First-principles data

HSE06 run on alpha-gallium(III) nitride, S–S defect pair (S_N–S_N) finished: binding energy (positive if they attract) (S_N(+1) + S_N(+1) → S_N–S_N(+2)) = -0.50 eV
HSE06 run on beta-gallia, Ga–S defect pair (Ga_i–S_O) (remark: S_O–Ga_i(+7) may not be converged; S_O(+4) may not be converged; the host may rearrange around S_O(+4)) finished: binding energy (positive if they attract) (Fermi level at the host's own trapped hole's level) = -2.48 eV
HSE06 run on zinc-blende GaAs in F-43m, vacancy of Ga next to interstitial Li (remark: the atom fills the vacancy; v_Ga can rearrange into a lower defect) finished: binding energy (positive if they attract) (v_Ga(-3) + Li_i(+1) → v_Ga–Li_i(-2)) = 2.29 eV
r²SCAN run on ordered Hf0.5Zr0.5O2 in No. 7, W–Sr defect pair (W_Hf–Sr_Hf), an ordered alloy (remark: the host may rearrange around Sr_Hf–W_Hf(+2)) finished: binding energy (positive if they attract) (Sr_Hf(0) + W_Hf(+2) → Sr_Hf–W_Hf(+2)) = 0.44 eV